We ran r2SCAN with HSE06 band edges on a nickel dopant on a titanium site in rutile TiO2 (Δμ at the growth limit of lowest defect ΔH_f) (remark: further charges may be stable) and found that its formation energy with the Fermi level at midgap is 0.50 eV.